First-principles data

* pyrite-type RuTe$_{2}$, Sb$_{\mathrm{Ru}}$, 1 in 8: r2SCAN (remark: doubtful: it includes the strain energy of another functional's geometry) substitutional energy 2.71 eV
* triclinic Li$_{3}$BP$_{2}$O$_{8}$ (space group P-1, No. 2): Boltzmann equation in r2SCAN relative coherence contribution to the lattice thermal conductivity at 300 K (BTE, r2SCAN) 20 %, isotropic average of the lattice thermal conductivity at 300 K at the r2SCAN level 3.4 W/(m K), ratio of largest to smallest principal lattice thermal conductivity at 300 K from the phonon Boltzmann equation at the r²SCAN level 1.87, worst-direction phonon thermal conductivity k$_{ph}$ at 300 K (Boltzmann transport, r2SCAN) 2.39 W/(m K), r2SCAN average phonon linewidth-to-frequency ratio at 300 K 3.6 %
* TlZrTe2 (space group R3m): r2SCAN+rVV10 mean atomic volume 30.2 A^3/atom
* rhombohedral KLiSb$_{2}$O$_{6}$(11-20) surface (space group R3, No. 146): HSE06, with the vacuum from r2SCAN+rVV10 surface IP (HSE06) 7.29 eV, E$_{vac}$ − E$_{CBM}$ (HSE06, most stable face) 4.66 eV
* cubic perovskite BaNbO3 (space group Pm-3m): isotropic Eliashberg theory in r2SCAN isotropic Eliashberg T$_{c}$ (r2SCAN) 0.0 K
* orthorhombic K$_{2}$ZnS$_{2}$ (space group Ibam, No. 72): r2SCAN total magnetic moment per atom 0.00 μB per atom
* LiMn3O6 (space group Pmn21): r2SCAN+U formation energy per atom -1.98 eV/atom
* tetragonal K$_{2}$ZnSiO$_{4}$ (space group I-4, No. 82), neutral Va$_{\mathrm{Zn}}$, Zn-rich: r2SCAN formation energy E$_{f}$ 6.59 eV
* tetragonal Cu$_{2}$MoTe$_{4}$ (space group I-42m, No. 121), gap: HSE06, wavelength: 589, thickness: 500: r2SCAN with independent particles and HSE06's gap, at long wavelengths n(0) (IPA) 3.43, static birefringence Δn (IPA) 0.206
* hexagonal TiNb$_{2}$N$_{3}$ (space group P-6m2, No. 187): r2SCAN mean atomic volume 10.5 A^3/atom
* In2GaN3 (space group P-3m1): HSE06 computed E$_{gap}$ 1.24 eV
* HgZn3Te4 (space group P-43m): HSE06 computed E$_{gap}$ 1.60 eV
* rhombohedral AgSn$_{5}$As$_{3}$P (space group R3m, No. 160): r2SCAN+rVV10 formation energy per atom -0.03 eV/atom
* rhombohedral ErScO$_{3}$ (space group R-3, No. 148): r2SCAN mean atomic volume 12.8 A^3/atom
* GaBPSb (space group P3m1), -4.5% uniaxial strain along [0001]: PBEsol K$_{0}$ 107 GPa
* tetragonal CsKCl$_{2}$ (space group P4/mmm, No. 123): PBEsol mean atomic volume 36.7 A^3/atom